DFT results

LaNiAg2 in Cmcm; DFT (r2SCAN); Vzz(La): 4.64 ×10²¹ V/m²; asymmetry parameter η of the La EFG tensor: 0.59; magnitude of e²qQ/h at the La site: 23.1 MHz; highest La NQR frequency: 4.77 MHz; Vzz(Ni): 8.05 ×10²¹ V/m²; asymmetry parameter η of the Ni EFG tensor: 0.01
SrCaZnSb2 in Cmc21; r2SCAN+rVV10; 1D u_rms(Sr) at 298 K: 0.123 Å; 1D u_rms(Ca) at 298 K: 0.104 Å; 1D u_rms(Zn) at 298 K: 0.116 Å; 1D u_rms(Sb) at 298 K: 0.098 Å
Ba7Ta3O15 in P1; DFT (r2SCAN); net magnetic moment μ: 0.04 μB/atom
SrNiSn3 in I4mm, dilute Si solute; DFT (r2SCAN) (remark: it replaces Sn); enthalpy of solution at saturation: 1.01 eV; ΔV: -12.6 Å³ per solute atom
CsAgOsCl6 in C2; r2SCAN+rVV10; m*h,a: 1.5 m₀
Zr2V2C3 in C2/m; DFT (r2SCAN); incompressibility: 209 GPa
WMoSe4 in P-6m2; DFT (r2SCAN); powder SHG coefficient: 6.64 pm/V; maximum second-order NLO coefficient d for co-polarized fundamental and SH waves: 9.63 pm/V; Miller's rule coefficient Δ: 0.005 pm/V
CuBeAlO3 in R3m; DFT (r2SCAN); mean atomic volume: 8.8 Å3/atom
K2NaVI6 in R-3; r2SCAN+U+rVV10; Vzz(I): 31.2 ×10²¹ V/m²; asymmetry parameter η of the I EFG tensor: 0.18; magnitude of e²qQ/h at the I site: 519 MHz; highest I NQR frequency: 155 MHz
CdGa2SnAs4 in I-42m; r2SCAN+rVV10; Vzz(Sn): -2.58 ×10²¹ V/m²; asymmetry parameter η of the Sn EFG tensor: 0.00; Vzz(As): -11.5 ×10²¹ V/m²; asymmetry parameter η of the As EFG tensor: 0.80; magnitude of e²qQ/h at the As site: 86.3 MHz; highest As NQR frequency: 47.6 MHz
Ga in place of Si at the interface of TiSi(101) on Si(001), 1.69×10¹⁴ per cm²; DFT (r2SCAN) (remark: a nearly equal site gives another shift; an idealized interface; this method failed its lab check); electron injection barrier at the contact: 0.41 eV; valence-band Schottky barrier: 0.37 eV
CrRu6Al5 in Cmmm, 99Ru Mössbauer effect; DFT (r2SCAN); mean IS (vs. metallic Ru): -0.32 mm/s
LaAuF6 in Fm-3m; DFT (r2SCAN); N(E) within ~0.2 eV of EF: 0.896 states/eV per atom
Pd5SnSe in P4/mmm; hybrid DFT (HSE06); calculated Eg: 0.00 eV
ZrIrBi in F-43m; DFT (r2SCAN); heat of formation: -0.79 eV/atom
NdCrB4 in Pbam, temperature: 300; Boltzmann equation in PET-OMat, on a structure that the potential relaxed and DFT didn't; average fractional linewidth Γ/ω at T = 300 K from the phonon BTE with an ML potential: 0.60 %; off-diagonal share of the lattice thermal conductivity at 300 K in an MLIP-based BTE calculation: 0.82 %; 4ph share of the total scattering rate of heat-carrying phonons at 300 K (phonon BTE with an ML potential): 1.3 %; cutoff MFP giving half of the total lattice thermal conductivity at 300 K by the BTE with a machine-learned force field: 287.2 nm